Formula; Space group; Theory; Result
InTl₂RbCl₆; R3̄; r2SCAN+rVV10; "occupied In 5s band center relative to the valence band maximum -6.27 eV; In 5p PDOS per atom integrated over occupied states 1.4; Cl 3p PDOS per atom integrated over occupied states 5.5; occupied Cl 3p band center relative to the valence band maximum -1.49 eV"
UCsSe₃; Pm3̄m; r2SCAN+rVV10; occupied Se 4p band center relative to the valence band maximum -2.07 eV
ordered GaSb₀.₂₅As₀.₇₅; P4̄3m; r2SCAN+rVV10; "occupied Sb 5p band center relative to the valence band maximum -2.83 eV; As 4s PDOS per atom integrated over occupied states 1.4; occupied As 4s band center relative to the valence band maximum -11.19 eV; As 4p PDOS per atom integrated over occupied states 3.6; occupied As 4p band center relative to the valence band maximum -3.26 eV"
SnZnSr₂Se₅; Cmc2₁; r2SCAN+rVV10; occupied Se 4p band center relative to the valence band maximum -2.03 eV
PuCu₂K₂Se₄; C2/m; r2SCAN+rVV10; "occupied Pu 5f band center relative to the valence band maximum -1.47 eV; Se 4p PDOS per atom integrated over occupied states 4.8; occupied Se 4p band center relative to the valence band maximum -2.87 eV"
Pa₂MnNa₂Se₆; C2/m; r2SCAN+rVV10; occupied Se 4p band center relative to the valence band maximum -3.17 eV
ordered Bi₂Te₂.₅S₀.₅; Cm; r2SCAN+rVV10; "occupied Te 5p band center relative to the valence band maximum -2.31 eV; S 3p PDOS per atom integrated over occupied states 4.6; occupied S 3p band center relative to the valence band maximum -2.69 eV"
SnZnSr₂S₅; Cmc2₁; r2SCAN; occupied S 3p band center relative to the valence band maximum -1.93 eV